When Fd-3m C(111) on P63mc ZnO(0001)B, fit 2 is calculated with r2SCAN+rVV10, the closest atomic contact across the interface is 1.42 angstrom.